Formula & Symmetry & Theory & Result \\
\hline
C16H13ClO2S & P-1 & r²SCAN+rVV10 & occupation n_2p per C atom 2.8; centroid of the occupied C 2p PDOS (E$_{VBM}$ = 0) -5.02 eV; occupation n_1s per H atom 0.7; centroid of the occupied H 1s PDOS (E$_{VBM}$ = 0) -5.80 eV; occupation n_2p per O atom 4.5; centroid of the occupied O 2p PDOS (E$_{VBM}$ = 0) -4.28 eV \\
BaAu$_{6}$Sn$_{2}$ & P4/mmm, tetragonal & r2SCAN & occupation n_5p per Ba atom 6.0; barycentre of the filled part of the Ba 5p band referenced to the Fermi energy -13.88 eV; occupation n_5d per Au atom 9.7; barycentre of the filled part of the Au 5d band referenced to the Fermi energy -4.44 eV; occupation n_5s per Sn atom 1.6; barycentre of the filled part of the Sn 5s band referenced to the Fermi energy -7.85 eV \\
CsTl$_{3}$F$_{6}$ & P2$_{1}$/c, monoclinic & r2SCAN & occupation n_2p per F atom 5.6; centroid of the occupied F 2p PDOS (E$_{VBM}$ = 0) -2.46 eV \\
Li$_{2}$TlBiCl$_{6}$ & R$\bar{3}$, rhombohedral & r²SCAN+rVV10 & occupation n_3p per Cl atom 5.5; centroid of the occupied Cl 3p PDOS (E$_{VBM}$ = 0) -2.17 eV \\